Computed values

At the vdW-DF-cx level, Na₄HCl₂Br (P2/m) shows a unit cell volume (8 atoms) of 180.3 Å³. At the GFN1-xTB (tight binding) level, ScInGa₂N₄ (P1) shows a conventional cell volume of 188.5 Å³, a number of formula units Z of 2 and a volume per atom of 11.78 Å³. At the PBE level, hafnium nitride (P6₃/mmc) shows a unit cell volume of 46.97 Å³, a number of atoms in the cell of 4 and a volume per atom of 11.74 Å³. At the r²SCAN+rVV10 level, RbHfH₂Cl₈ (P1̄) shows a unit cell volume of 330.8 Å³ and a number of formula units Z of 1. At the rev-vdW-DF2 level, MoSnS₂Te₂ (P6̄m2) shows a unit-cell volume of 141.7 Å³, a number of formula units Z of 1 and a volume per atom of 23.62 Å³. According to r2SCAN, GdFe₂Si₂ (I4/mmm) (remark: doubtful: the cell isn't fully relaxed) has a unit-cell volume of 151.0 Å³ and a number of atoms in the cell of 10. At the PET-OMAD-S (machine-learned potential) level, MnAl₆ (Cmcm) shows a conventional cell volume (28 atoms) of 419.6 Å³. According to PBEsol, ordered Ba₀.₅Sr₀.₅TiO₃ (P4/mmm) has a cell volume of 122.4 Å³, a number of atoms in the cell of 10 and a volume per atom of 12.24 Å³. According to r2SCAN, Li5MgHf18N24 (Cmmm) has a unit cell volume (96 atoms) of 1071 Å³ and a volume per atom of 11.16 Å³. At the MACE-MPA-0 (machine-learned potential) level, TiHfGaAl (Pmmm) shows a unit-cell volume of 68.16 Å³ and a number of formula units Z of 1. According to r2SCAN, MgGe2Se3 (Immm) has a unit cell volume of 262.3 Å³ and a number of formula units Z of 2. At the HSE06 level, CaZnN (P4₂/mmc) shows a volume of the unit cell (Z = 2) of 99.83 Å³ and a volume per atom of 16.64 Å³.